Simulation summary

amorphous aluminum hafnium oxynitride (Al₀.₅₄Hf₀.₄₆O₁.₆₀₃N₀.₀₈₄) by r2SCAN+rVV10 (remark: a learned potential made the glass; this method failed its lab check; its conductivities tend to be low) → κAF at 600 K 1.10 W/(m K)
Cu₂GaSeS₂ (Cc) by r²SCAN (remark: metallic, and in good metals electrons carry most of the heat) → K/μ 2.81, longitudinal wave velocity 4.93 km s⁻¹, vt 2.42 km s⁻¹, average sound speed v_avg 2.72 km s⁻¹, θD 303 K, theoretical minimum κL 0.76 W/(m K)
Ir4Rh (R-3m), (10-11) surface, 9.3 Å film by r2SCAN+SOC → electronic density of states near the Fermi level (within about 0.2 eV) 1.175 states/eV per atom
barium thiosilicate (P2₁/m) by r2SCAN+rVV10 → distance to the convex hull 0.0 meV per atom, cohesive energy per atom 5.00 eV/atom, density 3.84 g/cm3; vs measured: Ba2SiS4 (orthorhombic, Pnma): density 3.88 g/cm³ (direct density measurement)
F-43m BeTe(100) on P63/mmc CuAlO2(10-10) by r2SCAN+rVV10 → ideal work of separation (W_sep) 0.959 J/m2, shortest interfacial contact distance 1.56 Å, interface dipole Δ 1.49 eV
CsRbK₂Au₂Bi₂ (Pm) by r2SCAN+D3(BJ)-ATM (remark: doubtful: it includes the strain energy of another functional's geometry) → ΔE_mix vs. Pm CsK₃Au₂Bi₂ and Pm CsRb₃Au₂Bi₂ 7.265 meV per atom
ordered InP₀.₃₇₅As₀.₆₂₅ (R3m), neutral antisite P on the In sublattice (site 2 of 8), 48-site supercell, all Δμ = 0 relative to the elemental phases by HSE (remark: doubtful: it includes the strain energy of another functional's geometry) → formation energy E_f 2.75 eV
AgMgF₃ (R-3c) by r²SCAN → density of states effective mass for electrons 0.49 mₑ, CB effective density of states at 300 K 8.6e+18 cm^-3, energy offset of the second conduction band from the first 3.33 eV, hole eff. mass 6.2 mₑ, effective hole mass for density of states calculations 29 mₑ, NV (300 K) 3.8e+21 cm^-3
Pd₂AgSn₂ (P-3m1) by GGA-PBEsol → atomic volume 19.3 Å³ per atom
Ag₃In(PO₄)₂ (C2/m), hole transport by HSE06+SOC → absolute Seebeck coefficient S(T = 900 K) at doping level N = 1e+18 cm⁻³ 787 uV/K, absolute Seebeck coefficient S(T = 900 K) at doping level N = 1e+19 cm⁻³ 589 uV/K, absolute Seebeck coefficient S(T = 900 K) at doping level N = 1e+20 cm⁻³ 390 uV/K, absolute Seebeck coefficient S(T = 900 K) at doping level N = 1e+21 cm⁻³ 188 uV/K
LiTl3Co2Cl8 (P-3m1) by r2SCAN+U+rVV10 → mean energy of the filled chlorine 3p states measured from the valence band edge -1.79 eV
Li₅CrBr₄Cl₄ (Cmmm) by HSE → computed Eg (direct) 3.30 eV